tetragonal Sr₂BiFeO₆ (space group I4/m) was studied in r2SCAN+U, where its mean Sr Bader volume equals 16.3 Å3, its mean Bi Bader volume equals 12.0 Å3, its mean Fe Bader volume equals 7.4 Å3 and its mean O Bader volume equals 13.4 Å3.